Calculated properties

crystal	space group	case	method	remark	surface energy [J/m²]
Sr3GaRhO6(01-12) surface	R-3c	a half-occupied layer of SrGa termination above O	r²SCAN	-	1.48
Ba2B2O5(001) surface	P21/c	O termination above Ba	r²SCAN	-	0.51
Tl2CdTe4(001) surface	I-4	-	r²SCAN+rVV10	-	0.31
NbNi6Si(111) surface	Pm-3m	no spin	r²SCAN	-	2.02
ScAgSn(10-10) surface	P63mc	11.8 Å film	PET-MAD-S 1.6 (machine-learned potential)	-	1.38
Ti4MoNi3(010) surface	Pmm2	no spin	r²SCAN	perhaps lowered by a distortion	2.08
Ca4YIn5(110) surface	P4/mmm	5.4 Å film	r²SCAN	-	0.76
Mg8AlSb7F40(210) surface	P1	-	r²SCAN	-	0.35